tetragonal YNi2Al5 in I4/mmm was studied in r²SCAN, where its σ_abs/V for a small spherical nanoparticle in water at λ = 400–700 nm equals 14 μm²/μm³ and its σ_abs/V for a small spherical nanoparticle in water at λ = 700–1350 nm equals 7.1 μm²/μm³.